V$_4$AgS$_8$ (space group I$\bar{4}$m2) was studied in MACE-MPA-0 (machine-learned potential), where its unit cell volume (26 atoms) equals 477.9 Å³ and its volume per atom equals 18.38 Å³. IrGa (space group P6$_3$/mmc) was studied in LAK, where its cell volume V (Z = 2) equals 66.18 Å³. PtNiSi$_4$ (space group R$\bar{3}$m) was studied in PET-OMat-S (machine-learned potential), where its conventional cell volume (hexagonal axes, Z = 3) equals 269.1 Å³. Within DFT-PBE, ordered K$_{0.5}$Li$_{0.5}$NbO$_3$ (space group R32) is found to have a volume of the unit cell (hexagonal axes, 30 atoms) of 372.2 Å³. Within r2SCAN+rVV10, CaGaP (space group Pnma) is found to have a volume of the conventional unit cell (Z = 4) of 257.8 Å³. NaBiZr$_2$O$_6$ (space group Fm$\bar{3}$m) was studied in MACE-MPA-0 (machine-learned potential), where its cell volume equals 576.5 Å³ and its number of atoms in the cell equals 40. Within optPBE-vdW, ordered Hf$_{0.5}$Zr$_{0.5}$SiAs (space group P4mm) is found to have a volume of the unit cell of 110.1 Å³ and a number of atoms in the cell of 6. MoPt$_3$Ni (space group C2/c) was studied in PET-OMat-S (machine-learned potential), where its volume of the unit cell (20 atoms) equals 292.0 Å³. Within DFT-r2SCAN, InPS$_4$ (space group I$\bar{4}$) is found to have a cell volume V of 298.3 Å³, a number of atoms in the cell of 12 and a volume per atom of 24.86 Å³. Within MACE-MPA-0 (machine-learned potential), KAgSb$_2$S$_4$ (space group C2) is found to have a volume of the conventional unit cell (16 atoms) of 472.8 Å³. HfZr$_2$C$_3$ (space group P$\bar{3}$m1) was studied in DFT-PBE, where its unit-cell volume (Z = 1) equals 76.58 Å³. Within DFT-r2SCAN, Mg$_4$CdGeS$_4$Te$_2$ (space group Cm) is found to have a unit cell volume of 511.8 Å³ and a number of formula units Z of 2. Within DFT-r2SCAN, Ba$_2$OsH$_6$ (space group Fm$\bar{3}$m) is found to have a conventional cell volume of 523.0 Å³ and a number of formula units Z of 4. Within r2SCAN+U, Fe$_2$Ti$_3$Sb(PO$_4$)$_6$ (space group P1) is found to have a conventional cell volume of 447.8 Å³ and a number of atoms in the cell of 36. Within DFT-r2SCAN, Hf$_2$ON$_2$ (space group P1) is found to have a cell volume of 507.6 Å³ and a number of atoms in the cell of 40. Ni$_7$Si$_3$ (space group C2/m) was studied in r2SCAN+rVV10, where its cell volume V equals 210.0 Å³ and its number of atoms in the cell equals 20.